Calculated properties

Within r²SCAN+rVV10, P-43m Cu3TaTe4(100) on C2/m Ga2O3(100) is found to have a minimum distance across the interface d_min of 1.95 Å.
Within r²SCAN+rVV10, an I4/mcm cobalt distannide (101)/P-1 In4Sn3O12(01-1) junction is found to have a minimum distance across the interface d_min of 2.02 Å and an interface dipole potential of -0.75 eV.
Within r²SCAN+rVV10, a Fm-3m zirconium carbide (100)/Fm-3m lithium antimonide (111) junction is found to have a minimum distance across the interface d_min of 2.06 Å and an interface dipole potential of 0.942 eV.
a Pm-3n trimolybdenum silicide (100)/I4/mmm Ba2ZrS4(001) junction was studied in r²SCAN+rVV10, where its minimum distance across the interface d_min equals 2.56 Å and its interface dipole potential equals 1.76 eV.
Within r²SCAN+rVV10, an I41md tantalum arsenide (001)/Pm-3m MgPd(110) junction is found to have a minimum distance across the interface d_min of 2.58 Å.
an I-42d copper aluminum ditelluride (001)/P-1 Nb2Se9(001) junction was studied in r²SCAN+rVV10, where its minimum distance across the interface d_min equals 2.42 Å and its interface dipole potential equals 0.31 eV.
Within r²SCAN+rVV10, P63/mmc Hf(0001) on Pbam PbZrO3(100) is found to have a minimum distance across the interface d_min of 2.07 Å and an interface dipole potential of 1.07 eV.
R-3m Y2C(10-14) on P-43m Cu3VS4(100) was studied in r²SCAN+rVV10, where its minimum distance across the interface d_min equals 2.81 Å and its interface dipole potential equals -2.03 eV.
Within r²SCAN+rVV10, P6/mmm LaCu2(10-10) on I-4 BPO4(100) is found to have a minimum distance across the interface d_min of 1.97 Å and an interface dipole potential of -2.30 eV.
Within r²SCAN+rVV10, Im-3m W(110) on I-42d AgGaTe2(110) is found to have a minimum distance across the interface d_min of 2.58 Å and an interface dipole potential of 0.846 eV.
I41/amd Sn(110) on P42/nmc HfO2(101) was studied in r²SCAN+rVV10, where its minimum distance across the interface d_min equals 2.21 Å and its interface dipole potential equals 0.20 eV.
Within r²SCAN+rVV10, a Fm-3m scandium monosulfide (100)/Fm-3m zirconia(111) junction is found to have a minimum distance across the interface d_min of 2.02 Å and an interface dipole potential of -0.600 eV.
Fm-3m Ag(100) on Fm-3m Rb2PtCl6(111), fit 2 was studied in r²SCAN+rVV10, where its minimum distance across the interface d_min equals 2.62 Å and its interface dipole potential equals -0.652 eV.
a P42/mnm iridium oxide (100)/Pnma NdRhO3(100) junction was studied in r²SCAN+rVV10, where its minimum distance across the interface d_min equals 1.92 Å and its interface dipole potential equals 1.59 eV.
a Fm-3m titanium nitride (100)/Cmc21 barium zinc fluoride (010) junction was studied in r²SCAN+rVV10, where its minimum distance across the interface d_min equals 2.22 Å and its interface dipole potential equals 0.529 eV.
an I4/mmm diplatinum silicide (100)/F-43m indium arsenide (100) junction was studied in r²SCAN+rVV10, where its minimum distance across the interface d_min equals 2.36 Å and its interface dipole potential equals 0.57 eV.
Within r²SCAN+rVV10, a Pm-3m praseodymium hexaboride (111)/R-3m boron subarsenide (0001) junction is found to have a minimum distance across the interface d_min of 1.76 Å and an interface dipole potential of -2.45 eV.
a Pbcn ditungsten carbide (101)/Pm-3m cesium bromide (110) junction was studied in r²SCAN+rVV10, where its minimum distance across the interface d_min equals 2.61 Å and its interface dipole potential equals 2.41 eV.
Within r²SCAN+rVV10, a P-6m2 niobium nitride (10-10)/C2/m gallium oxide (100) junction is found to have a minimum distance across the interface d_min of 1.96 Å and an interface dipole potential of 0.49 eV.
Within r²SCAN+rVV10, a P63/mmc hafnium(0001)/R-3 zinc hexafluorostannate (01-12) junction is found to have a minimum distance across the interface d_min of 2.14 Å and an interface dipole potential of -1.31 eV.
Within r²SCAN+rVV10, a R-3m antimony(0001)/Fm-3m magnesium oxide (100) junction is found to have a minimum distance across the interface d_min of 3.41 Å and an interface dipole potential of 0.241 eV.
Within r²SCAN+rVV10, a Fm-3m copper(100)/Fm-3m nickel oxide (100) junction is found to have a minimum distance across the interface d_min of 2.06 Å and an interface dipole potential of 0.49 eV.
Within r²SCAN+rVV10, P213 CoSi(110) on P63/mmc BN(0001) is found to have a minimum distance across the interface d_min of 3.17 Å and an interface dipole potential of 0.605 eV.
Within r²SCAN+rVV10, Pmmn Cu3Al(100) on R3m BaTiO3(11-20) is found to have a minimum distance across the interface d_min of 1.78 Å and an interface dipole potential of 1.36 eV.
Within r²SCAN+rVV10, Pmn21 WTe2(001) on P-3m1 MgI2(0001) is found to have a minimum distance across the interface d_min of 3.98 Å and an interface dipole potential of 0.141 eV.
I4/mmm Y2BiO2(001) on Fm-3m LiF(100) was studied in r²SCAN+rVV10, where its minimum distance across the interface d_min equals 3.41 Å and its interface dipole potential equals 0.255 eV.
Within r²SCAN+rVV10, Pm-3m YbHg(110) on F-43m ScPtSb(110) is found to have a minimum distance across the interface d_min of 2.84 Å and an interface dipole potential of -0.67 eV.
Within r²SCAN+rVV10, Pnma PdSi(011) on P-4m2 Si3Ge(110) [diamond structure (100)] is found to have a minimum distance across the interface d_min of 2.35 Å and an interface dipole potential of 0.15 eV.
Within r²SCAN+rVV10, a R-3m PdCoO2(0001)/F-43m zinc sulfide (111)A junction is found to have a minimum distance across the interface d_min of 2.39 Å and an interface dipole potential of 0.86 eV.
Within r²SCAN+rVV10, a P21/c Pt5Se4(001)/C2/m yttrium disilicate (010) junction is found to have a minimum distance across the interface d_min of 2.26 Å and an interface dipole potential of 1.55 eV.
a P6/mmm zirconium diboride (10-11)/R-3m barium hexafluorotitanate (01-12) junction was studied in r²SCAN+rVV10, where its minimum distance across the interface d_min equals 1.50 Å and its interface dipole potential equals -0.0605 eV.
a Fm-3m gold(100)/Pn-3m SiC2N4(100) junction was studied in r²SCAN+rVV10, where its minimum distance across the interface d_min equals 2.19 Å and its interface dipole potential equals -1.79 eV.